First-principles data

Crystal  Space group  Functional  Remark  Result
cubic RuSi2  No. 225  PBE  -  conventional cell volume (Z = 4) 183.0 Å³
rhombohedral Al2N  No. 166  HSE06+D3(BJ)  -  conventional cell volume (hexagonal axes) 189.2 Å³; number of formula units Z 6; volume per atom 10.51 Å³
SnPb3S3Se  R3m  r2SCAN  -  conventional cell volume (hexagonal axes) 644.2 Å³; number of formula units Z 3
scheelite-type barium molybdate  -  LDA  -  conventional cell volume 379.1 Å³; number of formula units Z 4; volume per atom 15.79 Å³
orthorhombic Na2PtSe2  No. 36  LDA  -  conventional cell volume 422.2 Å³; number of atoms in the cell 20; volume per atom 21.11 Å³
tetragonal Rb2Cs2OBr2  No. 139  r2SCAN  -  conventional cell volume (14 atoms) 575.2 Å³
tetragonal MgGeZn2O4  No. 121  r2SCAN  -  conventional cell volume 204.8 Å³; number of formula units Z 2; volume per atom 12.80 Å³
orthorhombic Sc3InAlN5  No. 44  PBE  -  conventional cell volume 225.7 Å³; number of formula units Z 2; volume per atom 11.28 Å³
EuPd2  Fd-3m  r2SCAN+rVV10  -  conventional cell volume (24 atoms) 460.3 Å³
rhombohedral Nb7Co6  No. 166  PET-MAD-S 1.6 (machine-learned potential)  -  conventional cell volume (hexagonal axes) 554.9 Å³; number of formula units Z 3
tetragonal BaCo2N2  No. 140  r2SCAN  -  conventional cell volume 328.4 Å³; number of formula units Z 4; volume per atom 16.42 Å³
rhombohedral MnCuF6  No. 148  CHGNet 0.3.0 (machine-learned potential)  not the ground state  conventional cell volume (hexagonal axes, Z = 3) 297.0 Å³